Computed values

According to r²SCAN shifted to the HSE06 gap, NaThON (space group R-3m, #166) has a refractive index at 589 nm (across c) of 2.34 and a refractive index at 589 nm (along c) of 2.26.
At the r²SCAN+rVV10 shifted to the HSE06 gap level, C10H8CdCl2N2 (space group Pban) shows a refractive index at 589 nm (along a) of 2.01, a refractive index at 589 nm (along b) of 1.91 and a refractive index at 589 nm (along c) of 1.64.